We ran PET-MAD-S 1.6+D3(BJ) (machine-learned potential) on zinc-blende indium monoantimonide and found that its unit cell volume (Z = 4) is 275.3 Å³ and its volume per atom is 34.42 Å³.